Simulation summary

tetragonal PuFr2O4 in I4/mmm / r2SCAN+U / 6d-projected electron count per Pu site in the occupied bands 1.7 / occupied Pu 6d band centre relative to the VBM -3.71 eV / 5f-projected electron count per Pu site in the occupied bands 4.7 / occupied Pu 5f band centre relative to the VBM -2.13 eV / 2p-projected electron count per O site in the occupied bands 4.6 / occupied O 2p band centre relative to the VBM -2.45 eV
C13H15NO6 in P21 / r2SCAN+rVV10 / 2p-projected electron count per C site in the occupied bands 2.7 / occupied C 2p band centre relative to the VBM -4.74 eV / 1s-projected electron count per H site in the occupied bands 0.6 / occupied H 1s band centre relative to the VBM -5.33 eV / 2p-projected electron count per O site in the occupied bands 4.5 / occupied O 2p band centre relative to the VBM -3.93 eV
orthorhombic Ga5Rh6Nb in Immm / r2SCAN / 4p-projected electron count per Ga site in the occupied bands 2.1 / occupied Ga 4p band center relative to the Fermi level -4.59 eV
tetragonal Sn4CuPd3Ca2 in P-4m2 / r2SCAN / 5p-projected electron count per Sn site in the occupied bands 3.1 / occupied Sn 5p band center relative to the Fermi level -2.89 eV
orthorhombic Fe2Y5Te2 in Cmcm / r2SCAN+rVV10 / 5p-projected electron count per Te site in the occupied bands 4.5 / occupied Te 5p band center relative to the Fermi level -4.06 eV
orthorhombic Ga3Pd4Ca2 in Cmce / r2SCAN / 4d-projected electron count per Pd site in the occupied bands 9.4 / occupied Pd 4d band center relative to the Fermi level -3.39 eV / 4s-projected electron count per Ga site in the occupied bands 1.3 / occupied Ga 4s band center relative to the Fermi level -6.74 eV / 4p-projected electron count per Ga site in the occupied bands 2.4 / occupied Ga 4p band center relative to the Fermi level -3.01 eV
monoclinic Nb2BiO6 in C2/m / r2SCAN / 6s-projected electron count per Bi site in the occupied bands 1.8 / occupied Bi 6s band center relative to the Fermi level -10.99 eV / 6p-projected electron count per Bi site in the occupied bands 1.2 / occupied Bi 6p band center relative to the Fermi level -6.64 eV / 4d-projected electron count per Nb site in the occupied bands 2.6 / occupied Nb 4d band center relative to the Fermi level -6.50 eV
orthorhombic Sn4GaCs3 in Pmmn / r2SCAN / 5p-projected electron count per Cs site in the occupied bands 5.9 / occupied Cs 5p band center relative to the Fermi level -10.34 eV / 4s-projected electron count per Ga site in the occupied bands 1.2 / occupied Ga 4s band center relative to the Fermi level -6.46 eV / 4p-projected electron count per Ga site in the occupied bands 2.3 / occupied Ga 4p band center relative to the Fermi level -3.09 eV
monoclinic Cu3S2Cl2 in P2/m / r2SCAN / 3d-projected electron count per Cu site in the occupied bands 9.7 / occupied Cu 3d band center relative to the Fermi level -1.92 eV / 3p-projected electron count per S site in the occupied bands 4.5 / occupied S 3p band center relative to the Fermi level -4.76 eV / 3p-projected electron count per Cl site in the occupied bands 5.6 / occupied Cl 3p band center relative to the Fermi level -4.21 eV
Mg2ZnMoN4 in I-42m / r2SCAN / 3d-projected electron count per Zn site in the occupied bands 9.9 / occupied Zn 3d band centre relative to the VBM -5.41 eV / 4d-projected electron count per Mo site in the occupied bands 3.8 / occupied Mo 4d band centre relative to the VBM -3.50 eV / 2p-projected electron count per N site in the occupied bands 4.5 / occupied N 2p band centre relative to the VBM -2.13 eV
tetragonal Pt2PdY2 in P4/mbm / r2SCAN / 4d-projected electron count per Y site in the occupied bands 1.9 / occupied Y 4d band center relative to the Fermi level -3.01 eV / 4d-projected electron count per Pd site in the occupied bands 9.4 / occupied Pd 4d band center relative to the Fermi level -2.28 eV / 5d-projected electron count per Pt site in the occupied bands 9.0 / occupied Pt 5d band center relative to the Fermi level -3.44 eV
tetragonal Ag2Ca4N in I41/amd / r2SCAN / 4d-projected electron count per Ag site in the occupied bands 9.9 / occupied Ag 4d band center relative to the Fermi level -4.71 eV / 2p-projected electron count per N site in the occupied bands 4.9 / occupied N 2p band center relative to the Fermi level -2.50 eV
trigonal Ga2Pt2YBa in P-3m1 / r2SCAN / 5p-projected electron count per Ba site in the occupied bands 5.9 / occupied Ba 5p band center relative to the Fermi level -13.76 eV / 4d-projected electron count per Y site in the occupied bands 2.1 / occupied Y 4d band center relative to the Fermi level -3.12 eV / 5d-projected electron count per Pt site in the occupied bands 9.0 / occupied Pt 5d band center relative to the Fermi level -3.35 eV
rhombohedral NpSc3Tl4Te8 in R-3m / r2SCAN+rVV10 / 6s-projected electron count per Tl site in the occupied bands 1.9 / occupied Tl 6s band centre relative to the VBM -5.59 eV / 6p-projected electron count per Tl site in the occupied bands 1.1 / 3d-projected electron count per Sc site in the occupied bands 1.7 / occupied Sc 3d band centre relative to the VBM -2.73 eV / 6d-projected electron count per Np site in the occupied bands 2.1
orthorhombic PdBa2Se in Cmcm / r2SCAN+rVV10 / 5p-projected electron count per Ba site in the occupied bands 6.0 / occupied Ba 5p band center relative to the Fermi level -13.92 eV / 4d-projected electron count per Pd site in the occupied bands 9.7 / occupied Pd 4d band center relative to the Fermi level -2.28 eV / 4p-projected electron count per Se site in the occupied bands 5.4 / occupied Se 4p band center relative to the Fermi level -3.16 eV
triclinic C7H7Cl2NO2S in P-1 / r2SCAN+rVV10 / 2p-projected electron count per N site in the occupied bands 4.0 / occupied N 2p band centre relative to the VBM -5.51 eV / 3p-projected electron count per S site in the occupied bands 1.5 / occupied S 3p band centre relative to the VBM -7.37 eV / 3p-projected electron count per Cl site in the occupied bands 5.1 / occupied Cl 3p band centre relative to the VBM -3.30 eV
CrSn2F6 in P-1 / r2SCAN+U+rVV10 / 2p-projected electron count per F site in the occupied bands 5.6 / occupied F 2p band centre relative to the VBM -4.72 eV
LaSnSi in Cmcm / r2SCAN / 5d-projected electron count per La site in the occupied bands 2.2 / occupied La 5d band center relative to the Fermi level -1.97 eV / 4f-projected electron count per La site in the occupied bands 0.1 / occupied La 4f band center relative to the Fermi level -1.42 eV / 5s-projected electron count per Sn site in the occupied bands 1.4 / occupied Sn 5s band center relative to the Fermi level -6.89 eV
orthorhombic PtRu2Ta3 in Pmma / r2SCAN / 5d-projected electron count per Ta site in the occupied bands 3.9 / occupied Ta 5d band center relative to the Fermi level -3.04 eV / 4d-projected electron count per Ru site in the occupied bands 7.3 / occupied Ru 4d band center relative to the Fermi level -3.06 eV / 5d-projected electron count per Pt site in the occupied bands 8.8 / occupied Pt 5d band center relative to the Fermi level -4.56 eV
orthorhombic WCaON2 in Pmc21 / r2SCAN / 5d-projected electron count per W site in the occupied bands 3.4 / occupied W 5d band centre relative to the VBM -4.42 eV / 2p-projected electron count per O site in the occupied bands 5.1 / occupied O 2p band centre relative to the VBM -3.32 eV / 2p-projected electron count per N site in the occupied bands 4.2 / occupied N 2p band centre relative to the VBM -2.78 eV
C14H8Cl2CuO4 in P21/c / r2SCAN+rVV10 / 3d-projected electron count per Cu site in the occupied bands 9.2 / occupied Cu 3d band centre relative to the VBM -2.43 eV / 1s-projected electron count per H site in the occupied bands 0.7 / occupied H 1s band centre relative to the VBM -6.30 eV / 2p-projected electron count per C site in the occupied bands 2.5 / occupied C 2p band centre relative to the VBM -5.41 eV
orthorhombic Au2AgZr in Pmmn / r2SCAN / 4d-projected electron count per Zr site in the occupied bands 3.2 / occupied Zr 4d band center relative to the Fermi level -2.73 eV / 4d-projected electron count per Ag site in the occupied bands 9.8 / occupied Ag 4d band center relative to the Fermi level -5.06 eV / 5d-projected electron count per Au site in the occupied bands 9.6 / occupied Au 5d band center relative to the Fermi level -5.03 eV
Au2ZnSn in Pmmn / r2SCAN / 5p-projected electron count per Sn site in the occupied bands 2.8 / occupied Sn 5p band center relative to the Fermi level -3.46 eV
monoclinic AlNdBa2O5 in P21 / r2SCAN / 2p-projected electron count per O site in the occupied bands 5.2 / occupied O 2p band centre relative to the VBM -1.35 eV
monoclinic VCe2Tl3Se6 in C2/m / r2SCAN+rVV10 / 6s-projected electron count per Tl site in the occupied bands 1.9 / occupied Tl 6s band center relative to the Fermi level -4.94 eV / 6p-projected electron count per Tl site in the occupied bands 1.0 / 5d-projected electron count per Ce site in the occupied bands 1.9
trigonal GaMoTaC in P-3m1 / r2SCAN / 4p-projected electron count per Ga site in the occupied bands 2.2 / occupied Ga 4p band center relative to the Fermi level -3.61 eV / 2p-projected electron count per C site in the occupied bands 3.2 / occupied C 2p band center relative to the Fermi level -5.59 eV
cubic nickel disulphide / r2SCAN / 3d-projected electron count per Ni site in the occupied bands 8.5 / occupied Ni 3d band centre relative to the VBM -2.76 eV / 3p-projected electron count per S site in the occupied bands 4.5 / occupied S 3p band centre relative to the VBM -4.54 eV
tetragonal MnBiO4 in I41/a / r2SCAN+U / 6s-projected electron count per Bi site in the occupied bands 1.8 / occupied Bi 6s band centre relative to the VBM -8.70 eV / 6p-projected electron count per Bi site in the occupied bands 1.1 / occupied Bi 6p band centre relative to the VBM -4.78 eV / 3d-projected electron count per Mn site in the occupied bands 4.8 / occupied Mn 3d band centre relative to the VBM -4.53 eV
orthorhombic In2Pt3Ge in Cmcm / r2SCAN / 5d-projected electron count per Pt site in the occupied bands 9.0 / occupied Pt 5d band center relative to the Fermi level -3.67 eV / 5s-projected electron count per In site in the occupied bands 1.2 / occupied In 5s band center relative to the Fermi level -5.90 eV / 5p-projected electron count per In site in the occupied bands 1.9 / occupied In 5p band center relative to the Fermi level -3.93 eV
tetragonal PtFe2Zr5 in I4/mcm / r2SCAN / 4d-projected electron count per Zr site in the occupied bands 3.1 / occupied Zr 4d band center relative to the Fermi level -1.89 eV / 3d-projected electron count per Fe site in the occupied bands 6.8 / occupied Fe 3d band center relative to the Fermi level -2.40 eV / 5d-projected electron count per Pt site in the occupied bands 8.8 / occupied Pt 5d band center relative to the Fermi level -3.95 eV
Mg2Rh4Si3 in Cmce / r2SCAN / 4d-projected electron count per Rh site in the occupied bands 8.6 / occupied Rh 4d band center relative to the Fermi level -3.03 eV / 3p-projected electron count per Si site in the occupied bands 2.9 / occupied Si 3p band center relative to the Fermi level -4.38 eV
monoclinic Ag5YBa2Se6 in C2/m / r2SCAN+rVV10 / 4d-projected electron count per Ag site in the occupied bands 9.8 / occupied Ag 4d band centre relative to the VBM -3.84 eV / 5p-projected electron count per Ba site in the occupied bands 6.0 / occupied Ba 5p band centre relative to the VBM -13.03 eV / 4d-projected electron count per Y site in the occupied bands 1.8 / 4p-projected electron count per Se site in the occupied bands 5.0